Simulation summary

crystal	symmetry	functional	result
orthorhombic Pt$_8$Y$_2$P	Amm2	DFT-r2SCAN	states at Fermi level with spin-orbit coupling 0.41 per eV per atom; cohesive energy with spin-orbit coupling 5.71 eV/atom
Mg9Sn5	R-3	DFT-r2SCAN	states at Fermi level with spin-orbit coupling 0.007 per eV per atom
Hf2CuZn	Amm2	DFT-r2SCAN	states at Fermi level with spin-orbit coupling 0.89 per eV per atom; cohesive energy with spin-orbit coupling 4.51 eV/atom
rhombohedral Pt$_3$Y$_2$Ge	R-3m	DFT-r2SCAN	states at Fermi level with spin-orbit coupling 0.34 per eV per atom
hexagonal AlHfAu$_2$	P6$_3$/mmc	DFT-r2SCAN	states at Fermi level with spin-orbit coupling 0.45 per eV per atom
rhombohedral AuPtPd$_2$	R3m	DFT-r2SCAN	states at Fermi level with spin-orbit coupling 1.20 per eV per atom
trigonal ordered Sr$_{0.5}$Ca$_{0.5}$AgBi	P-3m1	r2SCAN+rVV10	states at Fermi level with spin-orbit coupling 0.05 per eV per atom
orthorhombic Zn$_2$Au$_5$Ag	Pbam	DFT-r2SCAN	states at Fermi level with spin-orbit coupling 0.29 per eV per atom
orthorhombic Ir$_2$MnZr$_3$	Cmmm	DFT-r2SCAN	states at Fermi level with spin-orbit coupling 0.84 per eV per atom; cohesive energy with spin-orbit coupling 6.08 eV/atom
Sc2Ir5ZnSi2	P4/mbm	DFT-r2SCAN	states at Fermi level with spin-orbit coupling 0.23 per eV per atom; cohesive energy with spin-orbit coupling 5.95 eV/atom
monoclinic UCu$_2$Na$_3$S$_6$	C2/m	DFT-r2SCAN	states at Fermi level with spin-orbit coupling 0.31 per eV per atom
Sr4Cu3Au	Pmm2	DFT-r2SCAN	states at Fermi level with spin-orbit coupling 0.57 per eV per atom
orthorhombic Pt$_4$Ca$_3$Ge$_4$	Immm	DFT-r2SCAN	states at Fermi level with spin-orbit coupling 0.40 per eV per atom
tetragonal IrRu$_2$Hf$_3$	P4/mmm	DFT-r2SCAN	states at Fermi level with spin-orbit coupling 0.42 per eV per atom; cohesive energy with spin-orbit coupling 7.01 eV/atom
Pt4Ga3Al	R3	DFT-r2SCAN	states at Fermi level with spin-orbit coupling 0.20 per eV per atom
monoclinic Ni$_2$TaTe$_2$S	P2$_1$/m	r2SCAN+rVV10	states at Fermi level with spin-orbit coupling 0.50 per eV per atom
hexagonal ScBa$_3$Te$_5$	P6$_3$/mcm	r2SCAN+rVV10	states at Fermi level with spin-orbit coupling 0.15 per eV per atom
tetragonal BiSn$_4$Au$_3$Sr$_2$	P-4m2	DFT-r2SCAN	states at Fermi level with spin-orbit coupling 0.35 per eV per atom
tetragonal Nb$_4$TaBa$_3$O$_{15}$	P4/mbm	DFT-r2SCAN	states at Fermi level with spin-orbit coupling 0.08 per eV per atom
orthorhombic IrZrSi$_2$	Cmcm	DFT-r2SCAN	states at Fermi level with spin-orbit coupling 0.52 per eV per atom; cohesive energy with spin-orbit coupling 6.16 eV/atom
orthorhombic BiYbBa$_2$Na$_3$Sb$_2$	Amm2	r2SCAN+rVV10	states at Fermi level with spin-orbit coupling 0.38 per eV per atom
cubic AlCr$_4$Ta	F-43m	DFT-r2SCAN	states at Fermi level with spin-orbit coupling 0.42 per eV per atom; cohesive energy with spin-orbit coupling 4.11 eV/atom
orthorhombic Y$_4$SiCBi	Cmcm	DFT-r2SCAN	states at Fermi level with spin-orbit coupling 0.55 per eV per atom
Bi3IrO7	Cmcm, orthorhombic	DFT-r2SCAN	states at Fermi level with spin-orbit coupling 0.30 per eV per atom